crystal  space group  functional  remark  magnetic moment per formula unit [μB]
Ni3Li  Pmm2  r2SCAN  another spin order may be lower  1.80
Li<sub>13</sub>NO<sub>15</sub>P<sub>4</sub>  Pm  r²SCAN+rVV10  -  0.00
FeCoIrPt  P4mm  r2SCAN  -  0.00
B<sub>7</sub>InO<sub>24</sub>Sb<sub>8</sub>Sr<sub>24</sub>  P-6m2  r²SCANh  -  0.00
OsTe16S7O56  Pm  r²SCAN+rVV10  the magnetic order is undecided  2.00
Li<sub>4</sub>MgO<sub>3</sub>  R-3m  r2SCAN  -  0.00
AlSi<sub>3</sub>  P-1  r2SCAN  -  0.00
cobalt metaborate (CoB<sub>2</sub>O<sub>4</sub>)  Pc  r²SCAN+U  -  0.00
ScMn2H4  I41/a  r2SCAN  -  0.00
zinc phosphorus trisulfide (Zn<sub>2</sub>P<sub>2</sub>S<sub>6</sub>)  C2/m  r²SCAN+D4  -  0.00
Cs<sub>2</sub>Se<sub>4</sub>Zn<sub>3</sub>  Ibam  HSE06  -  0.00
Ca<sub>2</sub>IrO<sub>6</sub>Ta  P2<sub>1</sub>/c  r2SCAN  -  0.00
HfRh<sub>2</sub>Yb  P4/mmm  r2SCAN  -  0.35
B10MnY2  Pbam, #55  r2SCAN  -  0.00
Fe<sub>7</sub>O<sub>12</sub>Sb  Cm  PBE+U  another spin order may be lower  5.0
CeMnO4  I-4m2  r²SCAN+U  -  3.0